{"compound": "Au4ZnGe2", "space_group": "P4/mmm", "method": "PBEsol", "remark": "without LO-TO splitting", "highest zone-center phonon [cm⁻¹]": 167}
{"compound": "KAlSeTe", "space_group": "I212121", "method": "r2SCAN", "remark": "without LO-TO splitting", "highest zone-center phonon [cm⁻¹]": 371}